Computed values

Compound	Symmetry	Case	Method	Remark	Result
tetragonal Li<sub>2</sub>BaSiSe<sub>4</sub>	I-42m, No. 121	600 K	r²SCAN+rVV10	-	cutoff frequency for 50% of the phonon heat transport 45 1/cm; cutoff frequency for 90% of the phonon heat transport 95 1/cm
rhombohedral Ga<sub>7</sub>Te<sub>10</sub> (01-12)	R32, No. 155	top layer Ga, then Ga and Te	r²SCAN+rVV10	-	surface energy 0.57 J/m^2
orthorhombic InMoO<sub>4</sub>	Cmmm, No. 65	-	r²SCAN+U shifted to the HSE06 gap	-	calculated absorption threshold measured from the band-gap energy 0.18 eV; threshold energy for direct absorption of 10 per micrometer 3.65 eV; α at 589 nm (direct transitions only) 0.51 per μm; ideal solar cell efficiency for a 0.5 μm thick absorber with direct absorption only 16.7 %
hexagonal NbCoRu (11-20)	P6<sub>3</sub>/mmc, No. 194	-	DFT (r2SCAN)	-	E<sub>vac</sub> − E<sub>F</sub> 4.72 eV
triple perovskite barium nickel niobate	-	-	r²SCAN+U and HSE06	-	highest longitudinal-optic (LO) polar mode frequency 787 1/cm
tetragonal La<sub>4</sub>Sc	I4/mmm, No. 139	-	DFT (r2SCAN)	-	nearest-neighbour La–Sc distance 3.57 angstrom; d<sub>NN</sub>(La–La) 3.71 angstrom
orthorhombic GaY<sub>4</sub>N<sub>5</sub>	Imm2, No. 44	-	PET-OMat-S+D3(BJ) (machine-learned potential)	-	bulk modulus B<sub>0</sub> 116 GPa
orthorhombic AgAu<sub>5</sub>Zn<sub>2</sub>	Pbam, No. 55	-	DFT (r2SCAN)	-	ΔE<sub>f</sub> -0.13 eV per atom
cubic MnCoPtGa	F-43m, No. 216	-	DFT (r2SCAN)	-	d(log moment)/d(log volume) 0.47; bulk modulus B 180 GPa
InSb2Se4	Cm	R3m order	rev-vdW-DF2	-	calculated density 6.019 g/cm3; ⟨d<sub>NN</sub>⟩ 2.825 angstrom
Ga2BP3	Imm2	-	DFT-PBEsol	doubtful	static dielectric constant 12.2
orthorhombic YZn<sub>3</sub>	Cmcm, No. 63	-	DFT (r2SCAN)	-	main component V<sub>zz</sub> of the EFG tensor at Y -2.45 ×10²¹ V/m²; asymmetry parameter of the electric field gradient at Y 0.32
orthorhombic Sr<sub>2</sub>Sn	Pnma, No. 62	tin vacancy	r²SCAN with HSE06 band edges	further charges may be stable	ZPL (h⁺ capture at q = +1) 0.31 eV; Franck–Condon shift for hole capture at charge +1 0.19 eV; mean phonon energy ħω for hole capture at q = +1 14 meV; lower limit of the Huang-Rhys parameter for hole capture at q = +1 13.1; classical barrier for nonradiative hole capture in charge state +1 0.02 eV
YAcO2S	#99	-	DFT (r2SCAN)	-	electron mass m* in the basal (ab) plane 0.80 m_e; m<sub>e</sub>*[001] 1.4 m_e
Nb3Ir2Pd	P4/mmm	-	DFT (r2SCAN)	-	mean interband ε″ (800–2500 nm) 35
non-crystalline (ZnO)<sub>0.46</sub>(SnO<sub>2</sub>)<sub>0.35</sub>(MgO)<sub>0.19</sub>	-	-	r²SCAN with HSE06's shift	a learned potential made the glass	n at 633 nm 2.001
monoclinic BaBiAlS<sub>4</sub>	P2<sub>1</sub>/m, No. 11	-	r²SCAN+rVV10	-	E above hull 58 meV/atom; cohesive energy 4.33 eV per atom; calculated density 4.63 g/cm3; E<sub>form</sub> (SOC) -1.305 eV per atom
non-crystalline Sn<sub>5</sub>Ge<sub>19</sub>Se<sub>76</sub>	-	-	r²SCAN+rVV10	a learned potential made the glass; its conductivities tend to be high	amorphous limit of thermal conductivity (Cahill–Pohl) at 300 K 0.24 W/mK; Cahill–Pohl κ<sub>min</sub>(T → ∞) 0.24 W/mK; compressional wave velocity 2.05 km/s; transverse speed of sound 1.10 km/s
tetragonal PtSeO<sub>4</sub>	I-4, No. 82	-	DFT-PBEsol	doubtful	orientationally averaged electronic relative permittivity ε<sub>r</sub>,∞ 7.213; long-wavelength index of refraction (isotropic average) 2.686
KVHBP2O9	P-1	-	r²SCAN+U	-	calculated bandgap 1.56 eV
monoclinic Mg<sub>2</sub>ZrO<sub>4</sub> (010)	C2/m, No. 12	5.0 Å slab	r²SCAN+rVV10	-	surface energy 1.90 J/m^2
tetragonal CsRb<sub>3</sub>Te<sub>2</sub>	P-4m2, No. 115	-	SevenNet-l3i5 (machine-learned potential)	without LO-TO splitting	highest phonon wavenumber at q = 0 (without LO–TO splitting) 74 1/cm
BaCo2Si2O7	C2/c	-	r²SCAN+U	without LO-TO splitting	highest phonon wavenumber at q = 0 (without LO–TO splitting) 1022 1/cm
trigonal TlMgPuCl<sub>6</sub>	P-31c, No. 163	-	hybrid DFT (HSE06)	-	calculated smallest direct gap 3.60 eV